Calculations on Ag2 S1 Se3 Y2 in Cm with DFT-r2SCAN yield a powder d of 7.37 pm/V, a largest d with pump and harmonic polarised alike of 13.9 pm/V and a Miller ratio of 0.025 pm/V.
Calculations on Ba4 Bi1 O1 Sb1 in I4mm with DFT-r2SCAN yield a powder d of 21.9 pm/V, a largest d with pump and harmonic polarised alike of 49.1 pm/V and a Miller ratio of 0.055 pm/V.
With DFT-r2SCAN, we obtain for Nb2 O11 Te3 in P21212 a powder d of 0.46 pm/V, a largest d with pump and harmonic polarised alike of 0.63 pm/V and a Miller ratio of 0.011 pm/V.
Calculations on wurtz-stannite Li2CdGeS4 with DFT-r2SCAN yield a powder d of 5.34 pm/V, a largest d with pump and harmonic polarised alike of 10.7 pm/V and a Miller ratio of 0.120 pm/V.
With DFT-r2SCAN, we obtain for SrCaMgP2 in Cmc21 a powder d of 7.30 pm/V, a largest d with pump and harmonic polarised alike of 11.5 pm/V and a Miller ratio of 0.032 pm/V.
With DFT-r2SCAN, we obtain for C3 Na3 O9 Y1 in Ama2 a powder d of 0.75 pm/V, a largest d with pump and harmonic polarised alike of 1.26 pm/V and a Miller ratio of 0.221 pm/V.
Calculations on Au2 Ca1 Ge1 S2 Se2 in C2 with DFT-r2SCAN yield a powder d of 12.4 pm/V, a largest d with pump and harmonic polarised alike of 20.8 pm/V and a Miller ratio of 0.067 pm/V.
With DFT-r2SCAN, we obtain for Bi2 S1 Te2 in R3m a powder d of 265 pm/V, a largest d with pump and harmonic polarised alike of 387 pm/V and a Miller ratio of 0.041 pm/V.